| Formula | Space group | System | Theory | Remark | Result |
|---|---|---|---|---|---|
| Y2Rh2Ag | P4/mbm | - | r²SCAN | - | volume per atom 20.3 Å^3/atom |
| YAgAl | C2/m | - | N12 | - | density of electronic states g(E) within roughly 0.2 eV on either side of the Fermi level 0.612 states/eV per atom; energy relative to the Imm2 phase 20.26 meV/atom |
| Cs2MnS2 | Ibam | - | r²SCAN+rVV10 | without LO-TO splitting | top zone-centre optical mode 301 cm-1 |
| Zr2Au3Zn3 | R3m | - | r²SCAN | - | nearest-neighbour bond length d(Au–Zn) 2.75 angstrom; nearest-neighbour bond length d(Zr–Au) 2.76 angstrom; nearest-neighbour Zn–Zn distance 2.81 angstrom |
| CaGeTe2 | P4/mmm | - | MS-PBEl | - | E_f -0.82 eV atom⁻¹ |
| YBiO2F2 | P-4m2 | - | r²SCAN | - | Vzz(O) -2.38 ×10²¹ V/m²; EFG asymmetry parameter η at the O site 0.87; absolute value of eQV_zz/h at the oxygen nucleus 1.48 MHz; highest O NQR frequency 0.398 MHz; Vzz(F) -0.59 ×10²¹ V/m²; EFG asymmetry parameter η at the F site 0.64 |
| MnGaGe | P4/nmm | +1.5% shear deformation between [110] and [001] | PET-OMat-S (machine-learned potential) | - | lowest optical-branch frequency at the BZ center (negative for an imaginary mode) 84.11 cm-1 |
| Li2(BH4)(NH2) | R-3 | (11-20) slab, terminated by H over 2 H and Li, from the bulk band edges | HSE | - | VBM depth below vacuum 6.59 eV |
| Cs4TlSbCl12 | I4_1/amd | - | HSE | - | theoretical band-gap energy (incl. SOC) 1.92 eV |
| ordered ZnGe0.5Si0.5N2 | I-4 | hole transport | HSE06+SOC | - | peak thermoelectric power factor per relaxation time at 300 K 56 ×10¹⁰ W/(m K² s); peak thermoelectric power factor per relaxation time at 600 K 83 ×10¹⁰ W/(m K² s); peak thermoelectric power factor per relaxation time at 900 K 88 ×10¹⁰ W/(m K² s) |
| Cs3Au2I | Immm | - | GGA-PBEsol | - | static dielectric constant κ 6.8 |
| AgGaPo2 | P3m1 | - | r²SCAN+rVV10 | - | B0 40 GPa |